DFT results

## rhombohedral BaBiO3 (R-3), neutral Ba vacancy, Ba-rich
r2SCAN results
change in total magnetic moment: 0.0 μ_B

## Y(SeO3)F (P21/m), neutral Se vacancy, Se-rich
r2SCAN results
change in total magnetic moment: 0.0 μ_B

## LuVO3 perovskite, neutral Lu vacancy, Lu-rich growth conditions
r2SCAN+U results
change in total magnetic moment: -3 μ_B